Simulation summary

Crystal  Symmetry  Case  Theory  Remark  Result
Ru₂ZrY  Fm-3m  -  DFT (r2SCAN)  -  intraband plasma frequency 5.99 eV; √⟨v_F²⟩ 7.88 ×10⁵ m/s; product of resistivity and mean free path 11.2 ×10⁻¹⁶ Ω m²
ZnNi₃La₃  Cmcm  -  DFT (r2SCAN)  -  atomic volume 21.0 A^3/atom
HfSSe  P3m1  at 4 GPa  PBEsol0  -  calculated band gap 1.47 eV
a-SiO₂/mostly crystalline HfO₂ interface with a layer of Ge oxide at a coverage of 3.6×10¹⁴ cations/cm²  -  -  r²SCAN with HSE06's opening  a learned potential made the glass; this method failed its lab check  calculated slab band-gap energy 4.821 eV
Cu2Ag3  C2/m  -  DFT (r2SCAN)  -  PDOS(EF) of copper 3d orbitals per eV per atom of Cu 0.093; PDOS(EF) of silver 4d orbitals per eV per atom of Ag 0.042
Y₈GeAs₃Te₄  R-3m  Se substituting for Te (Se_Te) (site 1 of 2), on 1 of 8 sublattice sites  DFT (r2SCAN)  -  substitution energy -0.69 eV
IrI₃  C2/m  -  r²SCAN+rVV10  -  density of states effective mass of holes 1.6 mₑ; valence band effective density of states Nv at 300 K 5.2e+19 cm⁻³; energy spacing of the two uppermost valence bands 0.17 eV
ZrRhCa₂O₆  P2₁/c  -  DFT (r2SCAN)  -  Curie temperature (Tc) 69 K; T_MFA 87 K; Weiss temperature θW 87 K; magnon band width 77 meV; magnon stiffness 244 meV Å²; exchange stiffness constant Aex 0.81 pJ/m
Al₂NP  Pmn2₁  -  AM05  doubtful: the gap is so narrow that the bands may be inverted  electron effective mass 0.23 mₑ
RuNiGaMg  Pmmm  -  DFT (r2SCAN)  -  dimensionless electron–phonon coupling λel-ph 0.217; conduction-electron mean free path at 300 K 15.35 nm
AgRb₂Cl₇  C2/m  -  r²SCAN+rVV10  -  convex hull distance ΔE_hull 28 meV per atom; cohesive energy (E_coh) 2.60 eV atom⁻¹; ρ 3.03 g/cm^3
C13H15NO4S  P21  -  r²SCAN+rVV10  -  2p orbital population per N atom (occupied states) 3.7; centre of gravity of the occupied N 2p states with respect to the top of the valence band -6.22 eV; 3p orbital population per S atom (occupied states) 4.4; centre of gravity of the occupied S 3p states with respect to the top of the valence band -1.34 eV
Al–O glass (40 at.% Al and 60 at.% O)  -  Ti interstitial (Tiᵢ), ⟨…⟩ over sites  hybrid DFT (HSE06)  this method missed its lab check; a learned potential made the glass; only 1 of 6 sites gave a value  vertical charge transition level above the VBM, charge +2 to +1 5.05 eV; vertical CTL (+2 → +1) depth from the CBM 0.39 eV; vertical charge transition level above the VBM, charge +1 to 0 5.37 eV; vertical CTL (+1 → 0) depth from the CBM 0.06 eV
AuBa₂Se₂Br  R-3m  -  DFT (r2SCAN)  -  electron effective mass 0.60 mₑ
SrZn11  I41/amd  -  DFT (r2SCAN)  -  real part of the dielectric function at 633 nm -18; absorptive part ε2 of the complex permittivity for 633 nm light 48
Ga₂Cu₃Pd₃  Pmmm  -  BEEF-vdW  -  E_form -0.36 eV atom⁻¹